Simulation summary

Q: What does DFT-r2SCAN give for Cu3Ga [Pmmn]?
A: The cell volume V is 97.18 Å³ and the number of atoms in the cell is 8.